Calculated properties

[DFT (r2SCAN)] LaNiO3 in R-3c, O 1s core level, reference: IrO2, in space group 136: binding energy from the Fermi level = 528.15 eV, binding energy shift = -1.85 eV, initial state part of the shift = -2.08 eV, screening part of the shift = 0.23 eV